DFT results

- monoclinic Mg2CdHgTe4 [Pm]: SOGGA volume of the conventional unit cell (8 atoms) 263.2 Å³
- triclinic Ag2TaNbTe5 [P-1]: r2SCAN+rVV10 unit cell volume 1393 Å³, number of formula units Z 6
- rhombohedral Ga3Al2P3N2 [R3m]: DFT (r2SCAN) volume of the conventional unit cell (hexagonal axes, 30 atoms) 492.5 Å³
- triclinic Pt5Ge [P-1]: DFT (r2SCAN) volume of the conventional unit cell (6 atoms) 92.15 Å³, volume per atom 15.36 Å³
- tetragonal Ba2Ru2Cu4P5 [I4/mmm]: DFT (r2SCAN) unit cell volume 475.8 Å³, number of atoms in the cell 26
- delafossite AgScO2 [R-3m]: DFT (r2SCAN) unit cell volume (hexagonal axes) 165.2 Å³, number of formula units Z 3
- trigonal RbZr6Cl7 [P3]: r2SCAN+rVV10 volume of the conventional unit cell (14 atoms) 361.9 Å³
- orthorhombic Hf3InO [Cmcm]: DFT (r2SCAN) unit cell volume 352.0 Å³, number of formula units Z 4
- BaAlRhO4 [P21/m]: DFT (r2SCAN) cell volume 373.5 Å³, number of atoms in the cell 28, volume per atom 13.34 Å³
- cubic LiBr [Pm-3m]: DFT (PBEsol) unit-cell volume 41.54 Å³, number of formula units Z 1, volume per atom 20.77 Å³
- cubic CsCdBr3: DFT (LDA) cell volume (5 atoms) 159.8 Å³
- Hg2Zn3Se2Te3 [R3m]: hybrid DFT (HSE06) volume of the conventional unit cell (hexagonal axes, 30 atoms) 872.0 Å³, volume per atom 29.07 Å³
- tetragonal Re3Ir [I4/mmm]: DFT (r2SCAN) unit-cell volume (Z = 2) 116.4 Å³
- orthorhombic NbNi2Si2 [Fmmm]: rMS-RPBEl volume of the conventional unit cell (Z = 4) 256.1 Å³
- monoclinic Zr3PtS4Te4 [P2/m]: rev-vdW-DF2 volume of the conventional unit cell 309.3 Å³, number of formula units Z 1, volume per atom 25.78 Å³
- triclinic EuB4O7 [P1]: DFT (r2SCAN) cell volume V 108.4 Å³, number of atoms in the cell 12